DFT results

Compound & Symmetry & Theory & Result \\
\hline
Ta3NbMo4 & P4/mmm & DFT-r2SCAN & Fermi-level density of states g(E$_{F}$) in the presence of SOC 0.55 per eV per atom \\
Ba$_{3}$Fe$_{2}$SnO$_{9}$ (barium iron tin oxide) & #164 & r²SCAN+U & Fermi-level density of states g(E$_{F}$) in the presence of SOC 0.18 per eV per atom \\
Y$_{2}$MgIr$_{3}$Si$_{4}$ (yttrium magnesium iridium silicide) & #115 & DFT-r2SCAN & Fermi-level density of states g(E$_{F}$) in the presence of SOC 0.41 per eV per atom; cohesive energy E$_{c}$ including the spin-orbit interaction 5.70 eV atom⁻¹ \\
intermetallic W$_{7}$Cr$_{6}$ & #166 & DFT-r2SCAN & Fermi-level density of states g(E$_{F}$) in the presence of SOC 0.81 per eV per atom; cohesive energy E$_{c}$ including the spin-orbit interaction 5.46 eV atom⁻¹ \\
intermetallic Y$_{6}$Pt$_{13}$Ga$_{4}$ & #229 & DFT-r2SCAN & Fermi-level density of states g(E$_{F}$) in the presence of SOC 0.27 per eV per atom \\
intermetallic Ba$_{3}$Mg$_{2}$Au$_{4}$ & #12 & DFT-r2SCAN & Fermi-level density of states g(E$_{F}$) in the presence of SOC 0.68 per eV per atom \\
HfFe$_{2}$B$_{2}$ (hafnium iron boride) & #139 & DFT-r2SCAN & Fermi-level density of states g(E$_{F}$) in the presence of SOC 0.29 per eV per atom; cohesive energy E$_{c}$ including the spin-orbit interaction 6.09 eV atom⁻¹ \\
intermetallic ZrTaMnRu & #99 & DFT-r2SCAN & Fermi-level density of states g(E$_{F}$) in the presence of SOC 0.22 per eV per atom; cohesive energy E$_{c}$ including the spin-orbit interaction 5.94 eV atom⁻¹ \\
intermetallic Ta$_{6}$Mo$_{5}$Ga & #71 & DFT-r2SCAN & Fermi-level density of states g(E$_{F}$) in the presence of SOC 0.57 per eV per atom \\
NiPt3Zn4 & I4/mmm & DFT-r2SCAN & Fermi-level density of states g(E$_{F}$) in the presence of SOC 0.23 per eV per atom; cohesive energy E$_{c}$ including the spin-orbit interaction 3.75 eV atom⁻¹ \\
NiAuO$_{2}$ (nickel gold oxide) & #166 & r²SCAN+U & Fermi-level density of states g(E$_{F}$) in the presence of SOC 0.57 per eV per atom \\
intermetallic Y$_{3}$Pd$_{2}$Au & #123 & DFT-r2SCAN & Fermi-level density of states g(E$_{F}$) in the presence of SOC 0.61 per eV per atom \\
Er$_{5}$Sb$_{3}$ (erbium antimonide) & #62 & r²SCAN+rVV10 & Fermi-level density of states g(E$_{F}$) in the presence of SOC 0.64 per eV per atom \\
intermetallic Ni$_{5}$Sn$_{7}$ & #107 & DFT-r2SCAN & Fermi-level density of states g(E$_{F}$) in the presence of SOC 0.35 per eV per atom \\
WFe$_{14}$Ge (tungsten iron germanide) & #65 & DFT-r2SCAN & Fermi-level density of states g(E$_{F}$) in the presence of SOC 0.57 per eV per atom \\
intermetallic Zr$_{2}$Nb$_{2}$Au & #139 & DFT-r2SCAN & Fermi-level density of states g(E$_{F}$) in the presence of SOC 0.81 per eV per atom \\
intermetallic TaMo$_{2}$ & #63 & DFT-r2SCAN & Fermi-level density of states g(E$_{F}$) in the presence of SOC 0.41 per eV per atom \\
Sc$_{4}$C$_{2}$TeSe & #187 & DFT-r2SCAN & Fermi-level density of states g(E$_{F}$) in the presence of SOC 0.19 per eV per atom \\
intermetallic Y$_{3}$ThRu$_{4}$ & #166 & DFT-r2SCAN & Fermi-level density of states g(E$_{F}$) in the presence of SOC 0.49 per eV per atom \\
Zr2Cu2SnSiAs2 & P-4m2 & DFT-r2SCAN & Fermi-level density of states g(E$_{F}$) in the presence of SOC 0.14 per eV per atom \\
Pt$_{12}$AuSb$_{3}$ (platinum gold antimonide) & #123 & DFT-r2SCAN & Fermi-level density of states g(E$_{F}$) in the presence of SOC 0.42 per eV per atom \\
SrIr & P63/mmc & DFT-r2SCAN & Fermi-level density of states g(E$_{F}$) in the presence of SOC 0.27 per eV per atom \\
intermetallic ZrTa$_{2}$Rh & #99 & DFT-r2SCAN & Fermi-level density of states g(E$_{F}$) in the presence of SOC 0.56 per eV per atom; cohesive energy E$_{c}$ including the spin-orbit interaction 6.80 eV atom⁻¹ \\
ordered Hf$_{1.5}$Zr$_{0.5}$N & #164 & DFT-r2SCAN & Fermi-level density of states g(E$_{F}$) in the presence of SOC 0.72 per eV per atom; cohesive energy E$_{c}$ including the spin-orbit interaction 6.90 eV atom⁻¹ \\